DFT results

When 1T-platinum(IV) sulfide is calculated with SCAN+rVV10, the cell volume V is 56.66 Å³, the number of atoms in the cell is 3 and the volume per atom is 18.89 Å³.
We ran r2SCAN on tetragonal Ba2La7As3Se4S2 in I4/mmm and found that its cell volume V is 1070 Å³ and its number of atoms in the cell is 36.